At the r2SCAN+rVV10 level, Bi4 Pb1 Te7 (space group P-3m1) shows a gap slope with pressure of -111 meV/GPa, a computed gap slope with log volume of 3.26 eV, a computed least direct gap slope with log volume of 3.26 eV and a hydrostatic bulk modulus of 29.3 GPa. At the r2SCAN+rVV10 level, P-31m CaSb2O6(10-11) on P63/mmc InSe(0001) shows a work of separation of 0.30 J/m², a shortest distance across of 2.83 Å and an interface dipole of 0.40 eV. At the r2SCAN+rVV10 level, the Mn1 Sn4 Te5 (110) surface (space group I4) (Te-terminated, with Sn beneath, from the bulk band edges) shows a surface electron affinity of 3.97 eV. At the r2SCAN level, Al2 Au2 Ba2 O5 Sr1 (space group I4/mmm) shows a bulk modulus of 98 GPa.